Simulation summary

NaPd3 (I4/mmm, no. 139); DFT-PBEsol; cell volume 122.7 Å³; number of formula units Z 2; volume per atom 15.34 Å³
Hg2Tl7 (P-3m1, no. 164); r²SCAN+rVV10; cell volume 255.7 Å³; number of formula units Z 1
ZrHf3C4 (Pmmm, no. 47); OFR2; cell volume 99.82 Å³; number of formula units Z 1
Cs2KLuCl6 (Fm-3m, no. 225); DFT-r2SCAN; cell volume 1363 Å³; number of formula units Z 4; volume per atom 34.07 Å³
Ag2SbS3 (Imm2, no. 44); DFT (LDA); cell volume 268.4 Å³; number of formula units Z 2
AuCrTe2 (P-3m1, no. 164); MACE-MPA-0 (machine-learned potential) (remark: not the ground state); cell volume (Z = 1) 96.01 Å³
Li8SiGeO8 (Amm2, no. 38); SevenNet-0 (machine-learned potential); cell volume 347.5 Å³; number of formula units Z 2; volume per atom 9.653 Å³
Ti3Ni2Cu (P-3m1, no. 164); DFT-r2SCAN; cell volume 82.32 Å³; number of atoms in the cell 6; volume per atom 13.72 Å³